DFT results

r²SCAN gives Ga3BN3P (space group P3m1) a unit cell volume (Z = 1) of 92.66 Å³ and a volume per atom of 11.58 Å³.